crystal & space group & case & functional & remark & result & experimental value \\
\hline
cubic nickel(II) oxide & Fm-3m & - & r²SCAN & - & cohesive energy 4.91 eV per atom & cohesive energy 915 kJ/mol (heats of formation) \\
CaCuScSe3 & P21/m & - & r²SCAN & - & hole mass (along b) 0.34 m_e; hole mass (at 19° from [101]) 3.2 m_e; hole mass (at 13° from [10−1]) 14 m_e & - \\
CH7N7O4 & Pc & +1.2% biaxial strain in the (001) plane & r2SCAN+D3(BJ) & doubtful & hole mass (harmonic mean over directions) 4.967 m_e & - \\
tetragonal Ba16Hf3Ti12GeO48 & I4mm & - & HSE06 & - & net magnetic moment 0.00 μB per atom & - \\
Mn3Si & Pm-3m & - & r²SCAN & - & lowest optical phonon at the zone centre (negative if imaginary) 255.2 cm⁻¹ & - \\
Ba2SnO4 & Pbam & - & PET-OMat-S (machine-learned potential) & without LO-TO splitting & highest zone-center phonon frequency 549 cm⁻¹ & - \\
monoclinic Os4Al13 & C2/m & - & r²SCAN & - & plasma frequency 3.08 eV; rms Fermi velocity 4.46 ×10⁵ m/s; resistivity times mean free path 25.2 ×10⁻¹⁶ Ω m²; lowest plasma frequency 1.76 eV; highest plasma frequency 4.60 eV; resistivity times mean free path along best axis 12.5 ×10⁻¹⁶ Ω m² & - \\
orthorhombic SrCaRh2Zn & Imm2 & - & r²SCAN & - & nearest neighbours (Rh–Zn) 2.55 Å; nearest neighbours (Ca–Rh) 3.05 Å; nearest neighbours (Sr–Rh) 3.05 Å & - \\
monoclinic Cs3NaAg2P2 & Pm & - & r2SCAN+rVV10 & - & mean electron effective mass 0.47 electron masses & - \\
vacancy-ordered layered perovskite cesium bismuth bromide & - & - & r2SCAN and r2SCAN+rVV10 & - & highest polar longitudinal frequency 190 cm-1 & - \\
monoclinic Rb2U3NbO12 & C2/m & - & r2SCAN+U & - & formation energy -3.06 eV per atom & - \\
WMoS3Se & - & Sb substitutional on Se in a sheet, sublattice concentration 1/6 & TM & doubtful: it includes the strain energy of another functional's geometry & substitution energy 2.10 eV & - \\
hexagonal CaPdCu4 & P-6m2 & - & r²SCAN & - & plasma frequency 5.49 eV; rms Fermi velocity 7.69 ×10⁵ m/s; resistivity times mean free path 13.1 ×10⁻¹⁶ Ω m²; lowest plasma frequency 5.37 eV; highest plasma frequency 5.72 eV; resistivity times mean free path along best axis 11.9 ×10⁻¹⁶ Ω m² & - \\
hexagonal Y3Mg3AuAl2 & P-62m & - & r²SCAN & - & states at the Fermi level per eV per atom of its element (Y 4d) 0.68; states at the Fermi level per eV per atom of its element (Au 5d) 0.031; states at the Fermi level per eV per atom of its element (Al 3p) 0.39 & - \\
Ba2Pd3Ga5 & Ibam & - & r²SCAN & - & resistivity times mean free path along worst axis 46.2 ×10⁻¹⁶ Ω m² & - \\
orthorhombic TaV5S2 & Immm & - & r²SCAN & - & permittivity at 633 nm (ε1) 6.1; permittivity at 633 nm (ε2) 25 & - \\